{"compound": "wurtzite GaN", "space_group": "P63mc", "system": "O on N's site next to a vacancy of Ga", "method": "HSE06", "(+/0) donor level above the valence band [eV]": 0.85, "(+/0) donor level below the conduction band [eV]": 2.35, "(0/−) acceptor level above the valence band [eV]": 1.43, "(0/−) acceptor level below the conduction band [eV]": 1.77, "(−/2−) double acceptor level above the valence band [eV]": 1.84, "(−/2−) double acceptor level below the conduction band [eV]": 1.35}
{"compound": "Sr2NbWN5", "space_group": "Cmc21", "method": "r²SCAN", "r2SCAN band gap without spin-orbit coupling [eV]": 2.33}
{"compound": "Sc2Ni2Zn", "space_group": "C2/c", "method": "r²SCAN", "ω_p [eV]": 3.19, "Fermi velocity v_F (rms) [×10⁵ m/s]": 3.09, "λ × ρ_0 [×10⁻¹⁶ Ω m²]": 16.3, "minimum plasma frequency [eV]": 2.56, "highest plasma frequency ω_p in any direction [eV]": 3.61, "ρλ product along the best axis [×10⁻¹⁶ Ω m²]": 13.7}
{"compound": "monolayer MoSe2 on WSi2(110)", "method": "r²SCAN+rVV10 with HSE06 band edges", "remark": "this method failed a lab check: a barrier's change between two contacts, against spectra", "n-type SBH [eV]": 0.617, "p-type SBH [eV]": 1.188}
{"compound": "P6422 TaSi2 (10-10)/Cmce BaB2Se6 (001)", "method": "r²SCAN+rVV10", "shortest distance across the interface [angstrom]": 2.36, "interfacial dipole [eV]": -1.16}
{"compound": "Ca2Mg3Si4", "space_group": "C2/m, monoclinic", "method": "r²SCAN", "volume-normalised absorption cross-section of a small spherical particle in water over 400–700 nm [μm²/μm³]": 11, "volume-normalised absorption cross-section of a small spherical particle in water over 700–1350 nm [μm²/μm³]": 6.2}
{"compound": "Pt5Pd", "space_group": "Cmmm, orthorhombic", "method": "MACE-MPA-0 (machine-learned potential)", "frequency of the lowest Γ-point optical mode (negative values denote imaginary frequencies) [cm^-1]": 93.53}
{"compound": "V6Mo5Fe", "space_group": "Immm", "method": "r²SCAN", "remark": "metallic, and in good metals electrons carry most of the heat", "Pugh ratio (K/G)": 2.63, "speed of sound (longitudinal) [km/s]": 6.24, "S-wave velocity V_S [km/s]": 3.14, "average sound velocity [km/s]": 3.52, "Debye temperature [K]": 435, "κ_min [W/(m K)]": 1.2}
{"compound": "Ge2Zn3O5", "space_group": "Cm, monoclinic", "method": "HSE06", "calculated density [g cm⁻³]": 4.953, "average distance from each atom to its closest neighbor [angstrom]": 1.893, "a-axis length [angstrom]": 12.51, "b [angstrom]": 3.162, "c [angstrom]": 9.116, "conventional unit cell angle β [deg]": 128.4}
{"compound": "a-In0.45Sn0.4W0.15O1.93", "method": "r²SCAN+rVV10", "remark": "a learned potential made the glass; this method failed its lab check; its conductivities tend to be low", "harmonic Allen-Feldman heat conductivity at room temperature [W/(m K)]": 0.705, "thermal diffusivity at room temperature [mm²/s]": 0.295}
{"compound": "Li6CuF8", "space_group": "I4/mmm, tetragonal", "method": "r²SCAN", "nearest-neighbour Cu–F distance [angstrom]": 1.91, "nearest-neighbour Li–F distance [angstrom]": 2.00}
{"compound": "TlSc2F7", "space_group": "Cmmm", "method": "r²SCAN", "vibrational Helmholtz free energy at 50 K [meV atom⁻¹]": 47, "vibrational Helmholtz free energy at 100 K [meV atom⁻¹]": 44, "vibrational Helmholtz free energy at 200 K [meV atom⁻¹]": 28, "vibrational Helmholtz free energy at 298 K [meV atom⁻¹]": 4, "vibrational Helmholtz free energy at 600 K [meV atom⁻¹]": -110, "vibrational Helmholtz free energy at 1000 K [meV atom⁻¹]": -319}
{"compound": "baddeleyite-type HfO2", "system": "Zr-on-Hf substitution next to a S-on-O substitution", "method": "HSE06", "remark": "S_O–Zr_Hf(+6) has rearranged away from the named sites; S_O–Zr_Hf(+6) may not be converged", "metastable (6+/5+) transition level above the valence band [eV]": 1.50, "metastable (6+/5+) transition level below the conduction band [eV]": 4.18}
{"compound": "In4Al2NAs5", "space_group": "P3m1, trigonal", "method": "r²SCAN", "a-axis length [angstrom]": 4.087, "c [angstrom]": 20.09, "calculated density [g cm⁻³]": 5.154, "average distance from each atom to its closest neighbor [angstrom]": 2.409, "distance from indium to the closest atom in its first coordination shell [angstrom]": 2.416, "longest center-to-vertex distance in the In coordination polyhedron [angstrom]": 2.649}
{"compound": "NbMoSe4", "space_group": "Pm, monoclinic", "method": "GFN1-xTB (tight binding)", "DOS near E_F (about ±0.2 eV) [states/eV per atom]": 0.706, "arithmetic mean of the Voigt and Reuss shear moduli [GPa]": 24.94, "Young's modulus (Voigt–Reuss–Hill average) [GPa]": 65.47, "Voigt-Reuss-Hill Poisson ratio ν_VRH": 0.313}
{"compound": "LuMn2Sn2", "space_group": "I4/mmm, tetragonal", "system": "-4.5% (100) biaxial strain", "method": "HSE06", "remark": "not the ground state", "calculated band gap E_g [eV]": 0.00}